Task: estimate the r2SCAN result for the (310) surface of Cu15Sb4BSe20 (space group I-4, tetragonal) (slab: large).
Answer: adsorption energy of H2O calculated with the r²SCAN functional -0.53 eV, adsorption energy of NH3 calculated with the r²SCAN functional -1.38 eV and r2SCAN adsorption energy difference (H2O minus NH3) 0.85 eV